When NbTaW₁₄ (Cmmm) is calculated with r²SCAN, the mean Bader basin volume (Ta) is 14.1 Å³, the mean Bader basin volume (Nb) is 13.4 Å³ and the mean Bader basin volume (W) is 16.5 Å³.